First-principles data

Cs2 F1 O1 Rb1 in Cmcm, orthorhombic | HSE06 | calculated bandgap: 2.9 eV
Ba3 P3 Sn1 in P2_1/c, monoclinic | r²SCAN+rVV10 | stiffness coefficient c11: 60.4 GPa | stiffness coefficient c12: 26.6 GPa | stiffness coefficient c13: 31.3 GPa | stiffness coefficient c22: 66.1 GPa | stiffness coefficient c23: 24.5 GPa | stiffness coefficient c33: 92.5 GPa
Ca1 O6 Ru1 Sr2 in I4/m, tetragonal, under biaxial strain of -2.4% in the (001) plane, other dimensions fixed | HSE12s (remark: doubtful) | calculated bandgap: 0.9 eV
Hf1 In2 Sc1 in Cmmm, orthorhombic | r2SCAN | magnetic moment per atom: 0.0 μ_B/atom
As4 Ir4 Se1 Te3 in R3, rhombohedral | TPSS (remark: doubtful: it includes the strain energy of another functional's geometry) | energy relative to the composition-weighted average of IrAsTe and IrAsSe in their P213 forms: 17.21 meV atom⁻¹
Ag2 In1 Sn1 Te4 in I-42m, tetragonal, Bi_Ag defect, 1/8 substitution | SOGGA | D(E) averaged from about 0.4 eV below to about 0.4 eV above E_F: 0.273 states/eV per atom
C3H9BF3P in P2_1/m, monoclinic | r²SCAN+rVV10 | ΔH_f: -0.9 eV/atom
L21 Mn2VGa | rev-vdW-DF2 | ΔH_f: -0.2 eV/atom
La1 Ru1 Sc2 in P4/mmm, tetragonal | r2SCAN | 5d-projected electron count per La site in the occupied bands: 2.6 | occupied La 5d band centre relative to E_F: -1.00 eV | 4f-projected electron count per La site in the occupied bands: 0.1 | occupied La 4f band centre relative to E_F: -0.63 eV | 3d-projected electron count per Sc site in the occupied bands: 1.7 | occupied Sc 3d band centre relative to E_F: -1.68 eV
amorphous Al75Y13.3Ni11.7 | r2SCAN (remark: a learned potential made the glass) | ρ_KG(300 K): 115 uOhm cm
gallium nitride, nearest-neighbor Cd_Ga–Be_Ga pair | HSE06 | ε(-1/-2) − E_v: 1.18 eV | E_c − ε(-1/-2): 2.01 eV
Al1 As1 Ga2 N2 in P3m1, trigonal | PET-MAD-S 1.6 (machine-learned potential) | atomic volume: 14 Å³ per atom
Ca2 Ga1 O6 Pt1 in P2_1/c, monoclinic, T/K = 300 | r2SCAN | cubic anharmonic force as a percentage of the harmonic force at classical thermal displacements: 16 | percentage contribution of four-phonon processes to the scattering of heat-carrying phonons: 7 | tunnelling contribution as a percentage of thermal conductivity: 7
B2 Rh5 Sc2 Si1 in P4/mbm, tetragonal | r2SCAN | 3d-projected electron count per Sc site in the occupied bands: 1.8 | occupied Sc 3d band centre relative to E_F: -3.17 eV | 4d-projected electron count per Rh site in the occupied bands: 8.3 | occupied Rh 4d band centre relative to E_F: -3.54 eV | 3p-projected electron count per Si site in the occupied bands: 2.8 | occupied Si 3p band centre relative to E_F: -4.49 eV
BaPd3Pt2 in P6/mmm | r2SCAN | resistivity–mean free path product along the worst axis: 19.5 ×10⁻¹⁶ Ω m²
rock-salt KF(100)/tetragonal CuInS2(110) | r²SCAN+rVV10 with HSE06 band edges | E_v(KF) - E_v(CuInS2): -4.92 eV | E_c(KF) - E_c(CuInS2): 2.29 eV
Ga1 Pd2 in Pnma, orthorhombic, (101) face | r2SCAN | surface energy per unit area: 1.5 J m⁻²
lutetium pyrosilicate in C2/m, monoclinic, N_O defect, crystallographic site 2c, frac. coords. [0, 0, 0.5] | HSE06 | ε(+1/0) − E_v: 1.39 eV | E_c − ε(+1/0): 5.15 eV | ε(0/-1) − E_v: 2.87 eV | E_c − ε(0/-1): 3.67 eV
Ni4 Sb4 Ti3 in I-42m, tetragonal, T/K = 600 | r2SCAN | frequency at 50% cumulative lattice thermal conductivity for 100 nm grains: 68 cm-1 | frequency at 90% cumulative lattice thermal conductivity for 100 nm grains: 142 cm-1
C2 S1 Sn1 Zr4 in P-6m2, hexagonal | r2SCAN | reflectivity at 450 nm: 45 % | reflectivity at 550 nm: 47 % | reflectivity at 633 nm: 51 % | reflectivity at 650 nm: 52 %
Ag1 Ga2 Mn1 in P4/mmm, tetragonal | r2SCAN | atomic volume: 15 Å³ per atom
Na2 O26 Pd1 S8 in P2_1/c, monoclinic | r²SCAN shifted to the HSE06 gap | long-wavelength refractive index: 1.60 | ε_∞: 2.55 | 589 nm refractive index: 1.62 | long-wavelength birefringence: 0.058 | birefringence at a wavelength of 589 nm: 0.067 | Abbe number (ν_d): 49
Co2RhPd in P4/mmm | r2SCAN | atomic volume: 13 Å³ per atom
β-gallium oxide, nearest-neighbor V_O–C_O pair | HSE06 (remark: the host may rearrange around C_O–v_O(+4)) | metastable ε(+5/+4) − E_v: 1.45 eV | metastable E_c − ε(+5/+4): 2.73 eV | metastable ε(+4/+3) − E_v: 2.23 eV | metastable E_c − ε(+4/+3): 1.95 eV
C13H19BO3 in P-1 | r²SCAN+rVV10 | E above hull: 148 meV atom⁻¹ | cohesive energy (E_coh): 4.74 eV/atom | mass density: 1.29 g/cc
In4GeS3 in I4/mmm, -1% uniaxial strain along [100] | r²SCAN+rVV10 | D(E) averaged from about 0.2 eV below to about 0.2 eV above E_F: 0.249 states/eV per atom
Bi1 Cl6 Tl3 in P4_2/m, tetragonal | r2SCAN | r2SCAN band gap before spin-orbit correction: 3.14 eV
Np1 O8 Pb2 Zn1 in Cmmm, orthorhombic | r2SCAN | first-neighbor distance r(Np–O): 2.02 Å | first-neighbor distance r(Zn–O): 2.07 Å | first-neighbor distance r(Pb–O): 2.13 Å
Ba1 Ca1 Ni1 in C2/m, monoclinic | r²SCAN+rVV10 | atomic volume: 34 Å³ per atom
Pb2NiPdO6 in R3 | r²SCAN+U | atomic volume: 12 Å³ per atom
C8H11ClOPtS in P-1 | r²SCAN+rVV10 | unsigned quadrupole coupling constant (QCC) of S: 12.9 MHz | max. NQR freq. (S): 6.80 MHz | V_zz at the Cl nucleus: -12.6 ×10²¹ V/m² | quadrupole asymmetry parameter for chlorine: 0.70 | unsigned quadrupole coupling constant (QCC) of Cl: 24.9 MHz | max. NQR freq. (Cl): 13.4 MHz
Bi3 La1 Rh1 in Pbcm, orthorhombic | r²SCAN+rVV10 | Fermi-level DOS including spin-orbit effects: 0.42 per eV per atom